Simulation summary

At the PBEsol level, ScCo$_2$Be$_3$ (P6/mmm, no. 191) shows a magnetic moment per atom of 0.00 Bohr magnetons per atom.
At the PBE+D3(BJ) level, an isolated sheet of In$_2$SeS (Cm, no. 8) (thickness 1 layer) shows an energy of cleavage of 0.29 J/m^2.
According to r²SCAN+rVV10, BaPtSb$_2$ (Cmcm, no. 63) has a flat-surface solar absorptance of 47 %, a plasmonic figure of merit −ε′/ε″ at 1064 nm of 0.34, a reflectivity at 1064 nm of 62 %, a daylight transmittance at a film thickness of 10 nm of 32 %, a polarization-dependent reflectance difference (1064 nm) of 31 points and a middle principal plasma frequency normalised by the highest of 0.87.
According to r²SCAN, Na2AuTl (Pnma) (no spin) has a ρ of 7.58 g/cm3, a cohesive energy of the solid of 2.18 eV/atom and a total density of states (TDOS) at E$_F$ of 0.35 per eV per atom.